{"compound": "MgSb2Se4", "space_group": "C2/m", "method": "r2SCAN+rVV10", "Sb quadrupolar coupling magnitude [MHz]": 27.6, "frequency of the uppermost Sb NQR line [MHz]": 8.10}
{"compound": "La2CuInSe4", "space_group": "Cmcm", "method": "r2SCAN+rVV10", "Cu quadrupolar coupling magnitude [MHz]": 7.99, "frequency of the uppermost Cu NQR line [MHz]": 4.51, "indium electric field gradient (V_zz) [×10²¹ V/m²]": 2.81, "EFG asymmetry parameter η at the In site": 0.31, "In quadrupolar coupling magnitude [MHz]": 52.4, "frequency of the uppermost In NQR line [MHz]": 8.67}